compound	symmetry	case	method	energy of cleavage [J/m2]
W2Se3S	Cm, No. 8	isolated sheet, 1 layer	CHGNet 0.3.0+D3(BJ) (machine-learned potential)	0.52
Hf4TiS10	C2/m, No. 12	isolated sheet, 2 layers	PET-OMAD-S+D3(BJ) (machine-learned potential)	0.72
In3Se2S	Cm, No. 8	isolated sheet, 1 layer	PBE+D3(BJ)	0.31
MnC2O6	P21/c, No. 14	isolated sheet, 2 layers	PET-OMat-S+D3(BJ) (machine-learned potential)	0.10
GeBiInTe4	R3m, No. 160	isolated sheet, 2 layers	rVV10	0.44
HfSSe	P3m1	sheet, 3 layers	PET-OMAD-S+D3(BJ) (machine-learned potential)	0.71
BiSb5Se3Te6	Cm, No. 8	isolated sheet, 2 layers	r2SCAN+rVV10	0.30
Sb2Se3	Pnma, No. 62	isolated sheet, 4 layers	PBE+D3(BJ)	0.55
CoSnCl6	R3, No. 146	isolated sheet, 2 layers	rev-vdW-DF2	0.21
TaSnSe4	C2/m, No. 12	isolated sheet, 2 layers	PBE+D3(BJ)	0.48
γ-GaSe	R3m, No. 160	isolated sheet, 2 layers	r2SCAN+D3(BJ)	0.27
Hf2ZrTi2S10	C2, No. 5	isolated sheet, 2 layers	MACE-MPA-0+D3(BJ) (machine-learned potential)	0.41
MoSeTe	P63mc	sheet, 2 layers	PBE+D3(BJ)	0.65
Ga2TeSe	R3m, No. 160	isolated sheet, 3 layers	PBE+D3(BJ)	0.34
3R-MoSSe	R3m	sheet, 4 layers	PET-OMAD-S+D3(BJ) (machine-learned potential)	0.95
1T-SnSe2	P-3m1, No. 164	isolated sheet, 4 layers	DFT (LDA)	0.22